Computed values

a (100)-oriented beta-V$_{3}$S surface (terminated by V over V$_{2}$S) was studied in r2SCAN, where its work function φ equals 3.51 eV.